Calculated properties

Task: estimate the DFT (r2SCAN) result for Mo3Al5 (P4/mmm) (remark: doubtful: the cell is unstable against strain in DFT).
Answer: C11 182.3 GPa, C12 213.0 GPa, C13 105.8 GPa, C33 269.7 GPa and C44 89.68 GPa